DFT results

At the PBEsol+DMFT level, Hf₂Mo₂C₃ (001) (space group C2/m) (t_film = 10.4 Å) shows an electronic heat capacity coefficient γ of 11.844 mJ/(mol K²).
According to PBEsol+DMFT, V₃Mo₃Sb₂ (space group R32) has an electronic heat capacity coefficient γ of 15.928 mJ/(mol K²).